Within r²SCAN, rhombohedral Y₃Ir₂ [#148] is found to have a magnetic moment of 0.00 μB/formula unit.
Within r²SCAN, DyInPb2 [P4/mmm] (remark: 4f moments left out) is found to have a magnetic moment of 0.00 μB per formula unit.